Calculated properties

crystal  symmetry  system  theory  remark  result
tetragonal CdBeO2  No. 122  (102) surface, top layer O, then Cd2Be2O2, from the bulk band edges  HSE  -  surface ionization energy 7.0 eV
triclinic C14H10N2O4S  No. 2  -  r²SCAN+rVV10  -  volume 10 Å³ per atom
CuMnFeS4  P4122  -  r²SCAN  -  net moment 0.0 μB per atom
MgZrPd2Bi2  I-42d  -  r²SCAN  -  nearest neighbours (Zr–Pd) 2.76 Å; nearest neighbours (Pd–Bi) 2.79 Å; nearest neighbours (Mg–Pd) 2.85 Å
orthorhombic LiZnI3  No. 36  -  HSE06+D3  -  calculated least direct gap 4.02 eV; calculated band gap with spin-orbit coupling 3.65 eV; density 4.88 g/cm³; energy above competing phases 8 meV/atom
BaMgBiH  P3m1  -  r²SCAN+rVV10  -  quadrupole coupling size (Mg) 0.868 MHz; highest NQR line (Mg) 0.260 MHz; field gradient Vzz (Bi) -11.2 ×10²¹ V/m²; field gradient's asymmetry (Bi) 0.00; quadrupole coupling size (Bi) 115 MHz; highest NQR line (Bi) 19.1 MHz
C3F6  P-1  at 2 GPa  r²SCAN+D3(BJ)  -  lowest optical phonon at the zone centre (negative if imaginary) 51.69 cm⁻¹
P-62m NaO(10-10) on Fd-3m La2Zr2O7(110)  -  -  r²SCAN+rVV10  -  work of separation 1.14 J/m²; shortest distance across 2.10 Å; interface dipole -1.79 eV
CaRh2Al2  P4/mbm  -  r²SCAN  -  field gradient Vzz (Ca) 8.40 ×10²¹ V/m²; field gradient's asymmetry (Ca) 0.00; quadrupole coupling size (Ca) 8.29 MHz; highest NQR line (Ca) 1.78 MHz; field gradient Vzz (Rh) -9.95 ×10²¹ V/m²; field gradient's asymmetry (Rh) 0.80
orthorhombic ScNiSn  No. 62  (100) surface, no spin  r²SCAN  -  work function 2.9 eV
monoclinic Ag2Ga8Al  No. 12  -  r²SCAN  -  width of hyperbolic range 0.00 eV; mean interband ε2 from 800 to 2500 nm 72
triclinic Bi4CuSnIr7Te2Se9  No. 1  temperature: 300  Boltzmann equation in PET-MAD, on a structure that the potential relaxed and DFT didn't  -  share of the lattice thermal conductivity that is tunnelling between modes at 300 K by the Boltzmann equation in a learned potential 6.27 %; share of the heat-carrying phonons' scattering that is by four-phonon collisions at 300 K by the Boltzmann equation in a learned potential 9.9 %; free path beyond which half of the heat is carried at 300 K by the Boltzmann equation in a learned potential 67.7 nm; lattice thermal conductivity along a at 300 K by the Boltzmann equation in a learned potential 2.82 W/(m K); lattice thermal conductivity along b at 300 K by the Boltzmann equation in a learned potential 2.93 W/(m K); lattice thermal conductivity along c at 300 K by the Boltzmann equation in a learned potential 2.76 W/(m K)
monoclinic Cu3Al2CrO6  No. 12  -  r²SCAN+U  -  largest atomic moment 2.41 μB; magnetisation 0.00 T; lead of parallel spins over the best other order -28 meV per magnetic atom
trigonal NbSnPtS6  No. 156  +3.38% shear strain between [1-100] and [11-20]  r²SCAN+rVV10  -  mean distance to the nearest neighbour 2.464 Å; shortest distance from Sn to its first shell of neighbours 2.519 Å; longest distance from Sn to its first shell of neighbours 2.557 Å
tetragonal LaNi2GeP  No. 107  -  HSE  -  calculated band gap 0.0 eV
Mg2Si2PSbAs2  C2  -  GGA-PBEsol  -  hole mass (harmonic mean over directions) 0.231 m_e; shear modulus (Hill average) 25.17 GPa; Young's modulus (Hill average) 66.28 GPa; highest zone-centre vibration of the computed cell 452.2 cm⁻¹; energy of mixing from Mg2Si2PAs3 and Mg2Si2PSb3 in the C2 structure 6.037 meV/atom; Poisson's ratio (Hill average) 0.317
orthorhombic ZrAuGaAl  No. 47  -  r²SCAN  -  elastic constant (C44) 68.9 GPa; elastic constant (C55) 62.8 GPa; elastic constant (C66) 76.4 GPa
orthorhombic KPH2S4  No. 23  -  r²SCAN shifted to the HSE06 gap  -  refractive index at 589 nm (along a) 2.43; refractive index at 589 nm (along b) 2.15; refractive index at 589 nm (along c) 2.04
cubic SnS2 (tin(IV) sulfide)  No. 227  Sn-site Sc  r²SCAN, against HSE06's band edges  -  defect's donor level, below the conduction-band bottom 1.24 eV; defect's acceptor level, above the valence-band top 0.83 eV; defect's deepest level, from the nearer band edge 0.83 eV; peak of the defect's emission 0.83 eV; defect's classical barrier to capture 0.28 eV
luzonite-type Ga0.75Al0.25As  -  Al-site Si, in the growth that favours it most  r²SCAN with HSE06 band edges  -  formation energy with Fermi level at valence band top (charge +1) -0.49 eV; formation energy with Fermi level at valence band top (charge 0) 1.16 eV; formation energy with Fermi level at valence band top (charge -1) 3.43 eV
cubic Sc3Ga5O12  No. 230  Sc-site Ca  r²SCAN, against HSE06's band edges  -  defect's donor level, below the conduction-band bottom 4.53 eV; defect's acceptor level, above the valence-band top 1.00 eV; defect's deepest level, from the nearer band edge 1.00 eV
orthorhombic RuNiCu2Al4  No. 47  -  WC  -  calculated band gap 0.0 eV
monoclinic Zr3PtGa3  No. 12  -  r²SCAN  -  interband ε2 (0.5 eV) 77; interband ε2 (0.75 eV) 51; interband ε2 (1 eV) 34; interband ε2 (1.25 eV) 24; interband ε2 (1.5 eV) 19; interband ε2 (2 eV) 18
GaAl2BAs4  Amm2  -  WC  -  energy of formation -0.2 eV per atom
TiNi/Ge(111)  -  -  r²SCAN with HSE06 band edges  this method failed its lab check  electron barrier 0.44 eV; hole barrier 0.22 eV
monoclinic Sc3Te4  No. 12  -  r²SCAN+rVV10  metallic, and in good metals electrons carry most of the heat  bulk over shear modulus 1.66; longitudinal sound speed 4.09 km/s; transverse sound speed 2.37 km/s; mean sound speed 2.63 km/s; Debye temperature 256 K; minimum lattice thermal conductivity 0.53 W/(m K)
orthorhombic Tb2Os2Al  No. 71  -  r²SCAN  -  energy of formation -0.4 eV per atom
hexagonal In3P2As  No. 186  -  DFT-LDA  -  calculated smallest direct gap 0.235 eV
tetragonal Pd12PtAg3  No. 123  -  r²SCAN  -  states at the Fermi level 1.01 per eV per atom
monoclinic LiSr2OsN4  No. 11  -  r²SCAN  -  mean Bader basin volume (Li) 3.3 Å³; mean Bader basin volume (Sr) 17.0 Å³; mean Bader basin volume (Os) 13.5 Å³; mean Bader basin volume (N) 16.9 Å³
double perovskite barium magnesium tungstate  -  Mg-site Al, in the growth that favours it most  r²SCAN with HSE06 band edges  further charges may be stable  formation energy with Fermi level in mid gap -0.71 eV
colquiriite-type LiCaGaF6  -  -  r²SCAN  -  distance to the next valence band 0.00 eV